First-principles data

Compound & Symmetry & Method & Result \\
\hline
LuMnCoSi2 & P4/nmm & DFT-PBEsol & density 8.08 g/cm³; energy above competing phases -1 meV/atom; states at Fermi level 0.45 per eV per atom \\
ZrTaRu2 intermetallic & P4/mmm & DFT-r2SCAN & density 11.9 g/cm³ \\